Simulation summary

DD-PBE0 gives Mg$_4$ZnCdO$_6$ (C2, no. 5) a calculated smallest direct gap of 4.696 eV and a median optical transition energy of 12.70 eV.
DFT-r2SCAN gives Eu$_3$WO$_6$(BO$_3$) (P6$_3$, no. 173) a P$_s$ of 34.5 μC/cm2, an upper bound on the polarization switching barrier of 24.4 meV per atom, an upper limit on the depth of the polar energy well of 24.4 meV per atom, an upper bound on the ideal switching field of 14.2 MV/cm and an E$_{nonpolar}$ − E$_{polar}$ of 24.4 meV per atom.